DFT results

r2SCAN+rVV10 predicts that PdSbTe [P21/c] has a reflectance (450 nm) of 56 %, a reflectance (550 nm) of 57 %, a reflectance (633 nm) of 54 % and a reflectance (650 nm) of 54 %. r2SCAN predicts that SrPd2InSn [P4/nmm, #129] has a reflectance (450 nm) of 42 %, a reflectance (550 nm) of 68 %, a reflectance (633 nm) of 71 % and a reflectance (650 nm) of 73 %. r2SCAN predicts that Ca3Cu9Ga2 [Immm, #71] has a reflectance (450 nm) of 56 %, a reflectance (550 nm) of 60 %, a reflectance (633 nm) of 68 % and a reflectance (650 nm) of 69 %. r2SCAN gives Y3ZnIn2 [P4/mmm, #123] a reflectance (450 nm) of 60 %, a reflectance (550 nm) of 57 %, a reflectance (633 nm) of 59 % and a reflectance (650 nm) of 58 %. r2SCAN predicts that IrInSn3 [Pmma, #51] has a reflectance (450 nm) of 53 %, a reflectance (550 nm) of 56 %, a reflectance (633 nm) of 55 % and a reflectance (650 nm) of 54 %. r2SCAN predicts that ScHfZnAl [F-43m, #216] has a reflectance (450 nm) of 54 %, a reflectance (550 nm) of 55 %, a reflectance (633 nm) of 58 % and a reflectance (650 nm) of 58 %. r2SCAN predicts that Y12Cu6In [Im-3, #204] has a reflectance (450 nm) of 52 %, a reflectance (550 nm) of 54 %, a reflectance (633 nm) of 54 % and a reflectance (650 nm) of 55 %. r2SCAN gives Ba2AgIn3Al4 [P-4m2, #115] a reflectance (450 nm) of 59 %, a reflectance (550 nm) of 58 %, a reflectance (633 nm) of 60 % and a reflectance (650 nm) of 59 %. r2SCAN gives SrCaBiF2 [I4mm, #107] a reflectance (450 nm) of 7 %, a reflectance (550 nm) of 64 %, a reflectance (633 nm) of 67 % and a reflectance (650 nm) of 67 %. r2SCAN predicts that Sr8Ag [I4/mmm, #139] has a reflectance (450 nm) of 55 %, a reflectance (550 nm) of 69 %, a reflectance (633 nm) of 72 % and a reflectance (650 nm) of 72 %. r2SCAN predicts that Rh2AgSi [P4/mmm] has a reflectance (450 nm) of 47 %, a reflectance (550 nm) of 52 %, a reflectance (633 nm) of 58 % and a reflectance (650 nm) of 58 %. r2SCAN predicts that ScRh3Al2 [P-3m1, #164] has a reflectance (450 nm) of 37 %, a reflectance (550 nm) of 49 %, a reflectance (633 nm) of 56 % and a reflectance (650 nm) of 56 %. r2SCAN+rVV10 predicts that Hg3Tl4S2 [C2/m, #12] has a reflectance (450 nm) of 50 %, a reflectance (550 nm) of 46 %, a reflectance (633 nm) of 46 % and a reflectance (650 nm) of 45 %. r2SCAN gives Hf3Ni5 [Cmcm, #63] a reflectance (450 nm) of 55 %, a reflectance (550 nm) of 58 %, a reflectance (633 nm) of 59 % and a reflectance (650 nm) of 60 %. r2SCAN gives Mo3Rh2Pt2 [P-1, #2] a reflectance (450 nm) of 66 %, a reflectance (550 nm) of 67 %, a reflectance (633 nm) of 67 % and a reflectance (650 nm) of 68 %. r2SCAN gives CrMnCoGe [F-43m, #216] a reflectance (450 nm) of 46 %, a reflectance (550 nm) of 53 %, a reflectance (633 nm) of 46 % and a reflectance (650 nm) of 46 %.